- La2SiN3 (#64): hybrid DFT (HSE06) (remark: without scattering by electrons; metallic, and in good metals electrons carry most of the heat; the lattice part leaves out scattering by electrons, so may be too high) BTE-calculated a-axis lattice thermal conductivity κ_L at T = 300 K at the HSE06 level 2.19 W/m·K, lattice contribution to the thermal conductivity along b at 300 K (Boltzmann transport, HSE06 hybrid functional) 1.23 W/m·K, HSE06 lattice thermal conductivity κ_lat in the c direction at 300 K from the phonon Boltzmann equation 1.18 W/m·K, average lattice thermal conductivity without isotope scattering at 300 K from the Boltzmann transport equation using HSE06 1.54 W/m·K, highest principal lattice thermal conductivity at 300 K from the Peierls–Boltzmann equation with the HSE06 hybrid functional 2.19 W/m·K